## Gd0.75Dy0.25VO3 [Pnma, #62], random alloy
r2SCAN+U results
mean nearest-neighbor Gd–O bond distance: 2.45 Å
mean nearest-neighbor Dy–O bond distance: 2.43 Å

## Hf2TaSi2 [P4/mbm, #127]
DFT-r2SCAN results
DOS at the Fermi level: 0.31 per eV per atom

## Mg2CdTe3 [Cc, #9], vanadium dopant on a Mg site, Wyck. 4a, frac. coords. 0 0.08 0
DFT-HSE06 results
donor level (+/0) above Ev: 0.90 eV
donor level (+/0) below Ec: 1.81 eV

## A15 Nb3Rh
DFT-r2SCAN results
unscreened intraband plasma energy: 3.86 eV
position of the lowest plasmon resonance: 10.46 eV
localised surface plasmon Q factor (−ε1/ε2) for 633 nm light: 0.14
solar energy absorption of an opaque layer: 32 %
light transmittance τv of a 10 nm layer: 11 %
mean imaginary part of the interband dielectric function from 800 to 2500 nm: 70

## TlBa2PuO6 [C2/m, #12]
r2SCAN+U results
plutonium 6d occupation number per atom: 1.8
VBM-referenced center of mass of the occupied Pu 6d partial DOS: -3.75 eV
plutonium 5f occupation number per atom: 4.7
VBM-referenced center of mass of the occupied Pu 5f partial DOS: -2.45 eV
oxygen 2p occupation number per atom: 4.8
VBM-referenced center of mass of the occupied O 2p partial DOS: -2.59 eV

## Sb2S3 [R-3m, #166]
r2SCAN+rVV10 results
E_hull: 76 meV/atom
cohesion energy: 3.21 eV per atom
mass density: 4.63 g/cc
formation energy with SOC: -0.232 eV per atom
experiment: Sb2S3 (Pnma): cohesive energy = 3.12 eV per atom (heats of formation); Sb2S3 (amorphous): formation enthalpy = -147 kJ/mol (298 K); Sb2S3 (stibnite, Pnma): density = 4.63 g/cm³ (calculated from X-ray cell)

## Cs2LuScTe4 [R-3m, #166]
DFT-r2SCAN results
computed energy band gap: 1.31 eV

## Sc2Zn4AlGa3 [C222], on the lattice of Y2Zn4AlGa3
optB88-vdW results
density of states N(E) averaged over approximately EF ± 0.2 eV: 0.287 states/eV per atom

## NdVO4 [I41/amd]
B3LYP results
remark: 4f levels left out
computed energy band gap: 4.81 eV
experiment: optical gap = 3.72 eV (zircon, single crystal, 298 K, direct, from Urbach-edge fit, optical absorption)

## Cs2RbTlI4 [P2/m, #10]
r2SCAN+rVV10 results
E_hull: 34 meV/atom
cohesion energy: 2.79 eV per atom
mass density: 4.37 g/cc
formation energy with SOC: -1.444 eV per atom

## VMoGaC [P63mc]
DFT-r2SCAN results
EFG Vzz (V): 0.91 ×10²¹ V/m²
electric field gradient asymmetry η at the vanadium nucleus: 0.00
magnitude of CQ(V): 1.14 MHz
highest NQR transition frequency for V: 0.244 MHz
EFG Vzz (Mo): 1.58 ×10²¹ V/m²
electric field gradient asymmetry η at the molybdenum nucleus: 0.00

## Na3Y3(BO3)4 [P63mc, #186]
DFT-HSE06 results
optical permittivity ε_opt: 2.54
index of refraction: 1.59
Δn: 0.004
sub-bandgap reflectance: 0.052
optical polarizability: 24.3 Å³ per formula unit

## SmRu4B4 [I41/acd]
DFT-r2SCAN results
mean imaginary part of the interband dielectric function from 800 to 2500 nm: 30

## CoSn2 [I4/mcm, #140], Cr dopant on a Co site (CrCo), 1 out of 8
DFT-HSE06 results
remark: doubtful: the cells may be in different spin or electronic states, so their differences needn't come from the stated change
density of states N(E) averaged over approximately EF ± 0.4 eV: 0.275 states/eV per atom

## CaPtGe [Pnma, #62]
DFT-r2SCAN results
hyperbolic bandwidth: 0.00 eV
mean imaginary part of the interband dielectric function from 800 to 2500 nm: 32

## Pm2ScRhO6 [P21/c, #14]
DFT-r2SCAN results
conduction-band effective mass at 5° from the normal to the (001) plane: 0.86 m_0
electron effective mass in a direction tilted 5 degrees from the a axis: 1.5 m_0
effective electron mass in the b direction: 1.5 m_0

## CsZn2PuBr8 [R-3, #148]
r2SCAN+U results
E_hull: 36 meV/atom
mass density: 4.63 g/cc

## Pr2N [P-3m1, #164]
DFT-r2SCAN results
bulk modulus B0: 57 GPa

## Y2CuFeO6 [P21/c, #14]
r2SCAN+U results
effective hole mass along a direction tilted 15° from the normal to the a–b plane: 0.79 m_0
b-axis hole effective mass: 1.3 m_0
effective mass of holes at 15° to the a-axis: 1.8 m_0

## Nd(OH)2Cl [P21/m, #11]
DFT-r2SCAN results
electron Fröhlich coupling constant: 3.26
binding energy of the electron polaron: 160 meV
conduction-band polaron mass: 1.9 m_0
Fröhlich coupling constant α for holes: 4.08
hole-polaron binding energy Eb: 200 meV
average LO phonon energy: 47 meV

## YMg16Al12 [I-43m]
DFT-r2SCAN results
avg. Bader charge (Y): 1.37 e
avg. Bader charge (Mg): 1.36 e
avg. Bader charge (Al): -1.93 e

## MoO3 [P63/m, #176], for T = 600 K
DFT-r2SCAN results
phonon thermal conductivity (κph): 2.2 W/(m K)
κL (isotopically pure): 2.2 W/(m K)
lattice thermal conductivity including grain-boundary scattering (100 nm grains): 1.9 W/(m K)
phonon thermal diffusivity: 0.90 mm²/s
constant-volume heat capacity: 2.41 MJ/(m³ K)
heat-capacity-weighted anharmonic linewidth-to-frequency ratio in percent: 5.4

## TiMo3B4 [Amm2, #38]
DFT-r2SCAN results
spectral reflectance R(λ) at 450 nm: 48 %
spectral reflectance R(λ) at 550 nm: 54 %
spectral reflectance R(λ) at 633 nm: 56 %
spectral reflectance R(λ) at 650 nm: 56 %

## amorphous GeSbS (atomic ratio Ge:Sb:S = 8:55:37)
r2SCAN+rVV10 results
remark: a learned potential made the glass; this method failed its lab check; its conductivities tend to be low
κAF at 300 K: 0.160 W/(m K)
thermal diffusivity (300 K): 0.119 mm²/s